{"compound": "Tl₃Be₂Br₁₁", "space_group": "R32", "method": "r2SCAN+rVV10", "total spin moment [μB per formula unit]": 0.00}
{"compound": "VPd₃", "space_group": "P6₃/mmc", "method": "MVS", "remark": "other calculations of this phase find no net moment", "net magnetic moment [μB/formula unit]": 1.37}
{"compound": "cubic double perovskite Ba₂ZnUO₆", "method": "r2SCAN meta-GGA", "magnetic moment [μB per formula unit]": 0.00}
{"compound": "PdPtGe", "space_group": "P4/nmm", "method": "r2SCAN meta-GGA", "net moment per formula unit [μB]": 0.00}
{"compound": "Rh3CoGa2", "space_group": "P2/m", "method": "HSE06 hybrid DFT", "remark": "another spin order may be lower", "magnetic moment [μB per formula unit]": 2.98}
{"compound": "Li₂BeSiSe₄", "space_group": "I4̄", "method": "r2SCAN meta-GGA", "net magnetic moment [μB per formula unit]": 0.00}
{"compound": "Mn₂GaBi₃", "space_group": "P4̄m2", "method": "DFT-LDA", "remark": "another spin order may be lower", "net magnetic moment [μB per formula unit]": 6.84}
{"compound": "ZnNi₂Br₆", "space_group": "P3̄1m", "method": "SCAN", "remark": "another spin order may be lower", "net magnetic moment [μB per formula unit]": 4.00}
{"compound": "TlSbO₂", "space_group": "Cc", "method": "r2SCAN meta-GGA", "magnetic moment [μB/formula unit]": 0.00}
{"compound": "Rb₂C₂O₄", "space_group": "Pbam", "method": "r2SCAN meta-GGA", "net magnetic moment [μB/formula unit]": 0.00}
{"compound": "Ti₆C₅", "space_group": "P3̄m1", "method": "r2SCAN meta-GGA", "remark": "the magnetic order is undecided", "total magnetic moment [μB per formula unit]": 0.00}
{"compound": "KLiNb2O6", "space_group": "R3", "method": "r2SCAN+rVV10", "total spin moment [μB/formula unit]": 0.00}
{"compound": "LiAg", "space_group": "I4₁/amd", "method": "r2SCAN meta-GGA", "total magnetic moment [μB/formula unit]": 0.00}
{"compound": "MoPt", "space_group": "Pmma", "method": "r2SCAN meta-GGA", "net moment [μB/formula unit]": 0.00}
{"compound": "GaSi3", "space_group": "C2/m", "method": "r2SCAN meta-GGA", "magnetic moment [μB/formula unit]": 0.00}
{"compound": "ScMnNi₃Cu₃", "space_group": "R3", "method": "SCAN+rVV10", "remark": "another spin order may be lower", "net magnetic moment per f.u. [Bohr magnetons]": 4.43}
{"compound": "CrMo₂C₂", "space_group": "C2/m", "method": "HSE06 hybrid DFT", "remark": "another spin order may be lower", "net magnetic moment per f.u. [Bohr magnetons]": 2.13}
{"compound": "LaBi3O4S2", "space_group": "Pm", "method": "r2SCAN meta-GGA", "magnetic moment [μB/formula unit]": 0.00}
{"compound": "FeCoNi₂P₂", "space_group": "P2₁/m", "method": "r2SCAN meta-GGA", "magnetic moment per formula unit [μB]": 1.22}
{"compound": "Sr₂Y₂Se₅", "space_group": "Pnma", "method": "r2SCAN meta-GGA", "total magnetic moment [μB/formula unit]": 0.00}
{"compound": "SrAl₂ZrO₆", "space_group": "C2/c", "method": "r2SCAN meta-GGA", "magnetic moment per formula unit [μB]": 0.00}
{"compound": "La3Bi5O8I4Br4", "space_group": "Cmm2", "method": "r2SCAN+rVV10", "net magnetic moment per f.u. [Bohr magnetons]": 0.00}
{"compound": "K₂MoO₄", "space_group": "C2/m", "method": "r2SCAN meta-GGA", "magnetic moment [μB per formula unit]": 0.00}
{"compound": "Nb3F14", "space_group": "C2/m", "method": "r2SCAN meta-GGA", "total spin moment per formula unit [μB]": 0.00}
{"compound": "CaTi3O7", "space_group": "Pnma", "method": "r2SCAN+U", "magnetic moment [μB per formula unit]": 0.00}
{"compound": "LaSnBi", "space_group": "Cmcm", "method": "r2SCAN meta-GGA", "net magnetic moment per f.u. [Bohr magnetons]": 0.00}
{"compound": "SrAu₂O₄", "space_group": "I4₁/a", "method": "HSE06 hybrid DFT", "total spin moment [μB/formula unit]": 0.00}
{"compound": "TaS₂Cl₂", "space_group": "P1̄", "method": "r2SCAN+rVV10", "total magnetic moment per formula unit [μB]": 0.00}
{"compound": "Ti4AuZn5", "space_group": "C2/m", "method": "r2SCAN meta-GGA", "magnetic moment per formula unit [μB]": 0.00}
{"compound": "TiSn2O6", "space_group": "P42/mnm", "method": "r2SCAN+U", "total spin moment [μB per formula unit]": 0.00}
{"compound": "ScAl", "space_group": "Fd3̄m", "method": "GGA-PBE", "magnetic moment [μB per formula unit]": 0.00}
{"compound": "Li₃TlCr₂F₁₂", "space_group": "P3̄", "method": "r2SCAN meta-GGA", "remark": "another spin order may be lower", "magnetic moment [μB/formula unit]": 5.99}